DFT results

| formula | symmetry | method | net moment without the 4f moments of Pr [μB per formula unit] |
|---|---|---|---|
| PrYbS3 | Cmcm | r2SCAN meta-GGA | 0.00 |